Simulation summary

DFT-r2SCAN predicts that NaGdMgWO$_{6}$ in P2$_{1}$, #4 (temp. 300 K) has a lattice thermal conductivity along the a axis within a single 100 nm grain of 2.7 W m⁻¹ K⁻¹, a lattice thermal conductivity along the b axis within a single 100 nm grain of 2.9 W m⁻¹ K⁻¹ and a lattice thermal conductivity along the c axis within a single 100 nm grain of 2.3 W m⁻¹ K⁻¹.
DFT-r2SCAN predicts that Zn$_{3}$BeO$_{4}$ in Pmn2$_{1}$, #31 (temp. 300 K) has a lattice thermal conductivity along the a axis within a single 100 nm grain of 8.6 W m⁻¹ K⁻¹, a lattice thermal conductivity along the b axis within a single 100 nm grain of 7.5 W m⁻¹ K⁻¹ and a lattice thermal conductivity along the c axis within a single 100 nm grain of 10 W m⁻¹ K⁻¹.
DFT-r2SCAN gives RbIn(SeO$_{3}$)$_{2}$ in Pnma, #62 (temp. 300 K) a lattice thermal conductivity along the a axis within a single 100 nm grain of 0.73 W m⁻¹ K⁻¹, a lattice thermal conductivity along the b axis within a single 100 nm grain of 1.4 W m⁻¹ K⁻¹ and a lattice thermal conductivity along the c axis within a single 100 nm grain of 0.53 W m⁻¹ K⁻¹.
DFT-r2SCAN gives Zr3Ge in P42/n (at 600 K) (remark: metallic, and in good metals electrons carry most of the heat; the lattice part leaves out scattering by electrons, so may be too high) a lattice thermal conductivity along the a axis within a single 100 nm grain of 1.7 W m⁻¹ K⁻¹, a lattice thermal conductivity along the b axis within a single 100 nm grain of 1.7 W m⁻¹ K⁻¹ and a lattice thermal conductivity along the c axis within a single 100 nm grain of 2.1 W m⁻¹ K⁻¹.
DFT-r2SCAN predicts that Ca$_{2}$AlGeP in P2$_{1}$/m, #11 (temp. 600 K) has a lattice thermal conductivity along the a axis within a single 100 nm grain of 0.75 W m⁻¹ K⁻¹, a lattice thermal conductivity along the b axis within a single 100 nm grain of 1.3 W m⁻¹ K⁻¹ and a lattice thermal conductivity along the c axis within a single 100 nm grain of 0.78 W m⁻¹ K⁻¹.
DFT-r2SCAN predicts that Y$_{6}$MnSi$_{2}$S$_{14}$ in P3, #143 (temp. 300 K) has a lattice thermal conductivity along the a axis within a single 100 nm grain of 1.3 W m⁻¹ K⁻¹, a lattice thermal conductivity along the b axis within a single 100 nm grain of 1.3 W m⁻¹ K⁻¹ and a lattice thermal conductivity along the c axis within a single 100 nm grain of 1.5 W m⁻¹ K⁻¹.
DFT-r2SCAN gives Ga$_{2}$O$_{3}$ in P6$_{3}$/mmc, #194 (temp. 300 K) a lattice thermal conductivity along the a axis within a single 100 nm grain of 5.1 W m⁻¹ K⁻¹, a lattice thermal conductivity along the b axis within a single 100 nm grain of 5.1 W m⁻¹ K⁻¹ and a lattice thermal conductivity along the c axis within a single 100 nm grain of 4.8 W m⁻¹ K⁻¹.
DFT-r2SCAN gives YCuMgSe$_{3}$ in P2$_{1}$/m, #11 (temp. 300 K) a lattice thermal conductivity along the a axis within a single 100 nm grain of 1.0 W m⁻¹ K⁻¹, a lattice thermal conductivity along the b axis within a single 100 nm grain of 2.0 W m⁻¹ K⁻¹ and a lattice thermal conductivity along the c axis within a single 100 nm grain of 0.89 W m⁻¹ K⁻¹.
DFT-r2SCAN predicts that Pr3WO6(BO3) in P63 (at 600 K) has a lattice thermal conductivity along the a axis within a single 100 nm grain of 1.3 W m⁻¹ K⁻¹, a lattice thermal conductivity along the b axis within a single 100 nm grain of 1.3 W m⁻¹ K⁻¹ and a lattice thermal conductivity along the c axis within a single 100 nm grain of 1.4 W m⁻¹ K⁻¹.
DFT-r2SCAN predicts that BaCuP in P-6m2 (at 600 K) has a lattice thermal conductivity along the a axis within a single 100 nm grain of 1.4 W m⁻¹ K⁻¹, a lattice thermal conductivity along the b axis within a single 100 nm grain of 1.4 W m⁻¹ K⁻¹ and a lattice thermal conductivity along the c axis within a single 100 nm grain of 1.9 W m⁻¹ K⁻¹.
DFT-r2SCAN gives Ba3Al4O9 in P-1 (at 300 K) a lattice thermal conductivity along the a axis within a single 100 nm grain of 1.6 W m⁻¹ K⁻¹, a lattice thermal conductivity along the b axis within a single 100 nm grain of 1.9 W m⁻¹ K⁻¹ and a lattice thermal conductivity along the c axis within a single 100 nm grain of 2.1 W m⁻¹ K⁻¹.
DFT-r2SCAN predicts that Li$_{8}$SnO$_{6}$ in R$\bar{3}$, #148 (temp. 300 K) has a lattice thermal conductivity along the a axis within a single 100 nm grain of 4.0 W m⁻¹ K⁻¹, a lattice thermal conductivity along the b axis within a single 100 nm grain of 4.0 W m⁻¹ K⁻¹ and a lattice thermal conductivity along the c axis within a single 100 nm grain of 4.6 W m⁻¹ K⁻¹.
DFT-r2SCAN gives ScSnF$_{7}$ in P2$_{1}$/c, #14 (temp. 300 K) a lattice thermal conductivity along the a axis within a single 100 nm grain of 1.6 W m⁻¹ K⁻¹, a lattice thermal conductivity along the b axis within a single 100 nm grain of 1.9 W m⁻¹ K⁻¹ and a lattice thermal conductivity along the c axis within a single 100 nm grain of 1.8 W m⁻¹ K⁻¹.
r2SCAN+U gives Mg$_{2}$FeTaO$_{6}$ in R3, #146 (temp. 600 K) a lattice thermal conductivity along the a axis within a single 100 nm grain of 2.9 W m⁻¹ K⁻¹, a lattice thermal conductivity along the b axis within a single 100 nm grain of 2.9 W m⁻¹ K⁻¹ and a lattice thermal conductivity along the c axis within a single 100 nm grain of 2.7 W m⁻¹ K⁻¹.
DFT-r2SCAN gives SrPt$_{2}$O$_{6}$ in P$\bar{3}$1m, #162 (temp. 300 K) (remark: metallic, and in good metals electrons carry most of the heat; the lattice part leaves out scattering by electrons, so may be too high) a lattice thermal conductivity along the a axis within a single 100 nm grain of 6.7 W m⁻¹ K⁻¹, a lattice thermal conductivity along the b axis within a single 100 nm grain of 6.7 W m⁻¹ K⁻¹ and a lattice thermal conductivity along the c axis within a single 100 nm grain of 2.2 W m⁻¹ K⁻¹.
r2SCAN+rVV10 predicts that GaAs in P42/mnm (at 300 K) has a lattice thermal conductivity along the a axis within a single 100 nm grain of 8.8 W m⁻¹ K⁻¹, a lattice thermal conductivity along the b axis within a single 100 nm grain of 8.8 W m⁻¹ K⁻¹ and a lattice thermal conductivity along the c axis within a single 100 nm grain of 13 W m⁻¹ K⁻¹.
r2SCAN+U gives Zn$_{2}$Mn$_{3}$O$_{8}$ in C2/m, #12 (temp. 300 K) a lattice thermal conductivity along the a axis within a single 100 nm grain of 4.6 W m⁻¹ K⁻¹, a lattice thermal conductivity along the b axis within a single 100 nm grain of 7.6 W m⁻¹ K⁻¹ and a lattice thermal conductivity along the c axis within a single 100 nm grain of 9.0 W m⁻¹ K⁻¹.
r2SCAN+rVV10 gives BiGa2Se4 in P4/nnc (at 300 K) a lattice thermal conductivity along the a axis within a single 100 nm grain of 1.3 W m⁻¹ K⁻¹, a lattice thermal conductivity along the b axis within a single 100 nm grain of 1.3 W m⁻¹ K⁻¹ and a lattice thermal conductivity along the c axis within a single 100 nm grain of 2.9 W m⁻¹ K⁻¹.
DFT-r2SCAN gives AuInS$_{2}$ in P6$_{3}$/mmc, #194 (temp. 300 K) a lattice thermal conductivity along the a axis within a single 100 nm grain of 3.2 W m⁻¹ K⁻¹, a lattice thermal conductivity along the b axis within a single 100 nm grain of 3.2 W m⁻¹ K⁻¹ and a lattice thermal conductivity along the c axis within a single 100 nm grain of 7.6 W m⁻¹ K⁻¹.
r2SCAN+rVV10 predicts that AlOCl in Pca2$_{1}$, #29 (temp. 300 K) has a lattice thermal conductivity along the a axis within a single 100 nm grain of 7.1 W m⁻¹ K⁻¹, a lattice thermal conductivity along the b axis within a single 100 nm grain of 0.41 W m⁻¹ K⁻¹ and a lattice thermal conductivity along the c axis within a single 100 nm grain of 8.2 W m⁻¹ K⁻¹.
r2SCAN+rVV10 predicts that BaCaTe4 in P4/nbm (at 300 K) has a lattice thermal conductivity along the a axis within a single 100 nm grain of 1.2 W m⁻¹ K⁻¹, a lattice thermal conductivity along the b axis within a single 100 nm grain of 1.2 W m⁻¹ K⁻¹ and a lattice thermal conductivity along the c axis within a single 100 nm grain of 0.85 W m⁻¹ K⁻¹.
DFT-r2SCAN predicts that SrGa$_{2}$(P$_{2}$O$_{7}$)$_{2}$ in P$\bar{1}$, #2 (temp. 600 K) has a lattice thermal conductivity along the a axis within a single 100 nm grain of 1.8 W m⁻¹ K⁻¹, a lattice thermal conductivity along the b axis within a single 100 nm grain of 1.9 W m⁻¹ K⁻¹ and a lattice thermal conductivity along the c axis within a single 100 nm grain of 1.5 W m⁻¹ K⁻¹.
DFT-r2SCAN predicts that KCuO$_{2}$ in Cmcm, #63 (temp. 300 K) has a lattice thermal conductivity along the a axis within a single 100 nm grain of 1.4 W m⁻¹ K⁻¹, a lattice thermal conductivity along the b axis within a single 100 nm grain of 2.2 W m⁻¹ K⁻¹ and a lattice thermal conductivity along the c axis within a single 100 nm grain of 12 W m⁻¹ K⁻¹.
DFT-r2SCAN gives CaO2 in C2/c (at 300 K) a lattice thermal conductivity along the a axis within a single 100 nm grain of 8.7 W m⁻¹ K⁻¹, a lattice thermal conductivity along the b axis within a single 100 nm grain of 8.5 W m⁻¹ K⁻¹ and a lattice thermal conductivity along the c axis within a single 100 nm grain of 7.8 W m⁻¹ K⁻¹.